Computed values

| compound | theory | remark | result | experiment |
|---|---|---|---|---|
| Heusler Co2MnGe(100)/double perovskite Ca3WO6(001) | r2SCAN+rVV10 | this method failed a lab check: work of separation | interface separation energy 1.57 J m-2 | - |
| cubic YZn(110)/hexagonal GaN(11-20) | r2SCAN+rVV10 | this method failed a lab check: work of separation | interface separation energy 2.29 J m-2 | - |
| cubic KMgF3(100)/rhombohedral RbHoSe2(11-20) | r2SCAN+rVV10 | - | interface separation energy 0.566 J m-2; shortest interatomic distance across the interface 2.18 Å; potential step due to the interface dipole -0.801 eV | - |
| fcc Pd(100)/proustite Ag3AsS3(11-20) | r2SCAN+rVV10 | this method failed a lab check: work of separation | interface separation energy 2.17 J m-2 | - |
| P-3m1 Tm2O2S(0001) on Fm-3m KCl(100) | r2SCAN+rVV10 | - | interface separation energy 0.341 J m-2; shortest interatomic distance across the interface 2.90 Å; potential step due to the interface dipole 0.902 eV | - |
| Cu(111) on Al2O3(100) (β-gallia structure) | r2SCAN+rVV10 | this method failed a lab check: a work of adhesion's change between two substrates | work of interfacial separation per unit area 0.55 J m-2; adhesion energy W_ad (capped at twice the metal's surface energy) 0.55 J m-2; wetting angle 135 ° | Cu on Al2O3 (α): work of adhesion 0.475 J/m² (solid metal, hydrogen atmosphere, high temperature, contact angle) |
| bcc Na(100)/B2 TiTc(100) | r2SCAN+rVV10 | - | interface separation energy 1.52 J m-2; shortest interatomic distance across the interface 3.01 Å; ΔΦ (Na relative to TiTc) -1.54 eV | - |
| tetragonal Pd4Se(100)/hexagonal Pt2Ge(10-10) | r2SCAN+rVV10 | - | interface separation energy 3.25 J m-2; shortest interatomic distance across the interface 2.38 Å; ΔΦ (Pd4Se relative to Pt2Ge) -0.29 eV | - |
| fcc Au(100)/anti-Ruddlesden-Popper Ca4P2O(001) | r2SCAN+rVV10 | this method failed a lab check: work of separation | interface separation energy 1.46 J m-2 | - |
| Cu(001)/SrO-terminated SrTiO3(001) interface | r2SCAN+rVV10 | this method failed a lab check: a work of adhesion's change between two substrates | work of interfacial separation per unit area 0.97 J m-2; adhesion energy W_ad (capped at twice the metal's surface energy) 0.97 J m-2; wetting angle 121 ° | - |
| orthorhombic YF3(010)/cubic PbS(100) | r2SCAN+rVV10 | - | interface separation energy 0.31 J m-2; shortest interatomic distance across the interface 2.83 Å; potential step due to the interface dipole -0.20 eV | - |
| monoclinic Ta2O5(110)/tetragonal Ba4Sb2O(001) | r2SCAN+rVV10 | - | interface separation energy 1.23 J m-2; shortest interatomic distance across the interface 2.54 Å; potential step due to the interface dipole -0.08 eV | - |
| hexagonal Ru(10-11)/tetragonal Hf3Si2(100) | r2SCAN+rVV10 | - | interface separation energy 4.66 J m-2; shortest interatomic distance across the interface 2.38 Å; ΔΦ (Ru relative to Hf3Si2) 1.63 eV | - |
| Ccce AuSn4(010) on P21/m Ta2Se3(10-1) | r2SCAN+rVV10 | - | interface separation energy 0.446 J m-2; shortest interatomic distance across the interface 3.05 Å; ΔΦ (AuSn4 relative to Ta2Se3) -0.130 eV | - |
| cubic Sr3SnO(100)/monoclinic CuAl(10-1), coincidence cell 4 | r2SCAN+rVV10 | - | interface separation energy 1.78 J m-2; shortest interatomic distance across the interface 1.82 Å; ΔΦ (Sr3SnO relative to CuAl) -1.41 eV | - |
| bilayer TaFeTe3 | r2SCAN+rVV10 | this method failed a lab check: work of separation | separation work 0.338 J m-2 | - |